Computed values

| Compound | Symmetry | Case | Method | Remark | Result |
|---|---|---|---|---|---|
| Li5Ge3Sb | Amm2 | wavelength: 633, thickness: 10 | DFT-PBEsol | - | lowest of the three principal plasma energies 3.02 eV; ratio of the two largest principal plasma energies (smaller/larger) 1; optical reflectivity at a wavelength of 633 nm 72 %; LSPR quality factor −ε′/ε″ (λ = 633 nm) 1.98; CIELAB lightness 89; CIELAB a* -2 |
| π-ErBO3 | - | - | r2SCAN+rVV10 | 4f levels left out | theoretical band-gap energy 6.24 eV |